DFT results

compound  space group  functional  result
CaAg₂P  Cm, no. 8  DFT-r2SCAN  conventional cell volume 178.6 Å³; number of atoms in the cell 8; volume per atom 22.32 Å³
Nb₂W₃  C2/m, no. 12  MACE-MPA-0 (machine-learned potential)  unit cell volume (10 atoms) 168.2 Å³; volume per atom 16.82 Å³
SnGeSi2O8  P2/m  rigid-ion Morse (force field)  conventional cell volume 113.4 Å³; number of atoms in the cell 12
SrMgScF7  Cmc21  r²SCAN+rVV10  volume of the unit cell (Z = 4) 563.2 Å³
Sc₂HfSe₄  P2/m, no. 10  r²SCAN+rVV10  conventional cell volume (Z = 1) 154.0 Å³
Cd₂SnSe₂Te  C2/m, no. 12  PET-OMat-S (machine-learned potential)  volume of the conventional unit cell (Z = 2) 321.6 Å³
SrTi₂SnO₆  P4/mmm, no. 123  MACE-MPA-0+D3(BJ) (machine-learned potential)  unit-cell volume (10 atoms) 120.8 Å³
W₂IrRh  Cmmm, no. 65  DFT (LDA)  conventional cell volume (Z = 2) 114.5 Å³